{"formula": "tetragonal HfNbAg₂Ge₄ (hafnium niobium silver germanide)", "sg": "P4mm, No. 99", "xc": "r2SCAN", "Hf 5d electron count per atom (filled states)": 3.3, "DOS-weighted average of E − E_F over occupied Hf 5d states [eV]": -2.67, "Nb 4d electron count per atom (filled states)": 4.4, "DOS-weighted average of E − E_F over occupied Nb 4d states [eV]": -2.57, "Ag 4d electron count per atom (filled states)": 9.8, "DOS-weighted average of E − E_F over occupied Ag 4d states [eV]": -5.36}
{"formula": "rhombohedral Ga₂Hf₅N₃ (gallium hafnium nitride)", "sg": "R-3m, No. 166", "xc": "r2SCAN", "interband contribution to ε_2 at 0.5 eV": 61, "interband contribution to ε_2 at 0.75 eV": 42, "interband contribution to ε_2 at 1 eV": 31, "interband contribution to ε_2 at 1.25 eV": 27, "interband contribution to ε_2 at 1.5 eV": 27, "interband contribution to ε_2 at 2 eV": 26}
{"formula": "orthorhombic SnRb₂O₂S", "sg": "Cmcm, No. 63", "xc": "r2SCAN", "nearest-neighbour Sn–O distance [angstrom]": 2.06, "nearest-neighbour Sn–S distance [angstrom]": 2.37, "nearest-neighbour Rb–O distance [angstrom]": 2.97}
{"formula": "trigonal Rh₂Al₂Sn intermetallic", "sg": "P-3m1, No. 164", "xc": "r2SCAN", "remark": "without LO-TO splitting", "top zone-centre optical mode [cm^-1]": 336}
{"formula": "monoclinic Th₄Sb₂AsP", "sg": "P2/m, No. 10", "xc": "r2SCAN+rVV10", "plasma frequency [eV]": 2.61, "rms band velocity at the Fermi level [×10⁵ m/s]": 4.28, "ρλ [×10⁻¹⁶ Ω m²]": 32.7, "lowest plasma frequency ω_p [eV]": 1.70, "largest principal value of ω_p [eV]": 2.99, "ρλ along the most favorable axis [×10⁻¹⁶ Ω m²]": 25.8}
{"formula": "triclinic C₅H₁₄Cl₄N₃Sb", "sg": "P-1, No. 2", "xc": "r2SCAN+rVV10", "modulus of rigidity [GPa]": 3.9, "Young's modulus [GPa]": 10.6, "Poisson's ratio ν": 0.36, "crystal density [g/cm³]": 1.99, "bulk modulus [GPa]": 12.0, "universal anisotropy index (5G_V/G_R + K_V/K_R − 6)": 3.7}
{"formula": "HfZrO4", "sg": "Pc", "case": "Al on Hf's site next to Si on Hf's site, an ordered alloy", "xc": "HSE06", "remark": "the host may rearrange around Al_Hf–Si_Hf(+1)", "association energy for Al_Hf⁰ + Si_Hf⁺¹ → (Al_Hf–Si_Hf)⁺¹ (energy released on pairing) [eV]": 0.48}
{"formula": "pyrochlore La₂Zr₂O₇ (110) on rhombohedral RbDyO₂ (10-14)", "xc": "r2SCAN+rVV10", "W_sep [J m⁻²]": 1.09, "shortest interatomic distance across the interface [angstrom]": 2.03, "dipole-induced potential shift at the interface [eV]": 0.71}
{"formula": "tetragonal Pb₂SnZr₃O₉ (lead tin zirconium oxide)", "sg": "P4/mmm, No. 123", "xc": "MACE-MPA-0 (machine-learned potential)", "lowest optical phonon frequency at Γ (imaginary shown as negative) [cm^-1]": -165.4}
{"formula": "MnCr2F8", "sg": "I-42m", "xc": "r2SCAN+U", "average vibrational frequency of the manganese atoms [cm^-1]": 182, "average vibrational frequency of the chromium atoms [cm^-1]": 335, "average vibrational frequency of the fluorine atoms [cm^-1]": 320}
{"formula": "hexagonal AgY₃GeS₇", "sg": "P6₃, No. 173", "xc": "r2SCAN", "bulk modulus B_0 [GPa]": 67}
{"formula": "Ba3Sn9Bi2", "sg": "Immm", "xc": "r2SCAN", "plasma frequency [eV]": 3.64, "rms band velocity at the Fermi level [×10⁵ m/s]": 6.00, "ρλ [×10⁻¹⁶ Ω m²]": 24.3, "lowest plasma frequency ω_p [eV]": 2.21, "largest principal value of ω_p [eV]": 4.64, "ρλ along the most favorable axis [×10⁻¹⁶ Ω m²]": 15.7}